DFT results

[r2SCAN+U] LiMnPO₄·H₂O in Pna2₁, #33: distance between the nearest hydrogen and oxygen atoms = 0.97 Å, distance between the nearest phosphorus and oxygen atoms = 1.54 Å, distance between the nearest lithium and oxygen atoms = 1.92 Å, distance between the nearest manganese and oxygen atoms = 2.02 Å
[r2SCAN] Hg2Mo5O16 in P2/c: distance between the nearest molybdenum and oxygen atoms = 1.69 Å, distance between the nearest mercury and oxygen atoms = 2.29 Å
[r2SCAN] Ca₄Ag₃Ga in Pmm2, #25: distance between the nearest silver and gallium atoms = 2.79 Å, Ag–Ag nearest-neighbor distance = 2.85 Å, distance between the nearest calcium and silver atoms = 3.08 Å, distance between the nearest calcium and gallium atoms = 3.12 Å
[r2SCAN] LaMg₅Cu₂ in Immm, #71: distance between the nearest magnesium and copper atoms = 2.65 Å, distance between the nearest lanthanum and copper atoms = 3.22 Å
[r2SCAN] La9Mg5Ni4 in P4/mmm: distance between the nearest lanthanum and nickel atoms = 2.81 Å, Mg–Mg nearest-neighbor distance = 3.21 Å, distance between the nearest lanthanum and magnesium atoms = 3.46 Å
[r2SCAN+rVV10] K3TlIn2Cl6 in C2/m: distance between the nearest potassium and chlorine atoms = 3.10 Å, distance between the nearest indium and chlorine atoms = 3.18 Å, distance between the nearest thallium and chlorine atoms = 3.20 Å
[r2SCAN+rVV10] Th₂GeSe in R3̄m, #166: distance between the nearest thorium and germanium atoms = 2.96 Å, distance between the nearest thorium and selenium atoms = 3.05 Å
[r2SCAN+rVV10] Ag₂PbPuBr₈ in P1̄, #2: distance between the nearest silver and bromine atoms = 2.58 Å, distance between the nearest plutonium and bromine atoms = 2.74 Å, distance between the nearest lead and bromine atoms = 2.98 Å
[r2SCAN+rVV10] PrHBr₂ in R3m, #160: distance between the nearest praseodymium and hydrogen atoms = 2.32 Å, distance between the nearest praseodymium and bromine atoms = 3.04 Å
[r2SCAN+U] CeAsO3 in P21/m: distance between the nearest arsenic and oxygen atoms = 1.76 Å, distance between the nearest cerium and oxygen atoms = 2.51 Å
[r2SCAN+rVV10] SrLa₂Sb₂ in P4/mbm, #127: distance between the nearest lanthanum and antimony atoms = 3.29 Å, distance between the nearest strontium and antimony atoms = 3.33 Å
[r2SCAN] LiBiMgO₄ in Imma, #74: distance between the nearest bismuth and oxygen atoms = 2.04 Å, distance between the nearest lithium and oxygen atoms = 2.05 Å, distance between the nearest magnesium and oxygen atoms = 2.11 Å
[r2SCAN] ZrNbGa in P4/nmm, #129: Nb–Nb nearest-neighbor distance = 2.73 Å, distance between the nearest niobium and gallium atoms = 2.80 Å, distance between the nearest zirconium and gallium atoms = 2.82 Å
[r2SCAN+rVV10] Na2BeGeTe4 in I-4: distance between the nearest beryllium and tellurium atoms = 2.43 Å, distance between the nearest germanium and tellurium atoms = 2.60 Å, distance between the nearest sodium and tellurium atoms = 3.08 Å
[r2SCAN] Y₇Co₂Te₂ in Imm2, #44: distance between the nearest yttrium and cobalt atoms = 2.82 Å, distance between the nearest yttrium and tellurium atoms = 3.14 Å
[r2SCAN+rVV10] Tl₂SrBr₄ in C2/m, #12: distance between the nearest strontium and bromine atoms = 3.02 Å, distance between the nearest thallium and bromine atoms = 3.30 Å
[r2SCAN] Ca₂YZn₄Ge₄ in Immm, #71: distance between the nearest zinc and germanium atoms = 2.40 Å, distance between the nearest calcium and germanium atoms = 3.16 Å, distance between the nearest yttrium and zinc atoms = 3.16 Å
[r2SCAN+rVV10] KZnSb in P6̄m2, #187: distance between the nearest zinc and antimony atoms = 2.59 Å, distance between the nearest potassium and zinc atoms = 3.70 Å
[r2SCAN+rVV10] Bi₂GaS₄Cl in C2/m, #12: distance between the nearest gallium and sulfur atoms = 2.40 Å, distance between the nearest bismuth and sulfur atoms = 2.66 Å, distance between the nearest bismuth and chlorine atoms = 3.06 Å
[r2SCAN] CuNbF6 in R-3: distance between the nearest niobium and fluorine atoms = 1.92 Å, distance between the nearest copper and fluorine atoms = 2.13 Å
[r2SCAN] AuAsOS in P2₁, #4: distance between the nearest arsenic and oxygen atoms = 1.77 Å, distance between the nearest gold and sulfur atoms = 2.28 Å
[r2SCAN+U] BaNi(SO4)2 in C2/m: distance between the nearest sulfur and oxygen atoms = 1.45 Å, distance between the nearest nickel and oxygen atoms = 2.01 Å, distance between the nearest barium and oxygen atoms = 2.74 Å
[r2SCAN] La₃Mg₂Ag in Cmmm, #65: distance between the nearest lanthanum and silver atoms = 3.25 Å, distance between the nearest lanthanum and magnesium atoms = 3.39 Å
[r2SCAN+U] RbKNpO₄ in I4mm, #107: distance between the nearest neptunium and oxygen atoms = 1.90 Å, distance between the nearest rubidium and oxygen atoms = 2.79 Å, distance between the nearest potassium and oxygen atoms = 2.88 Å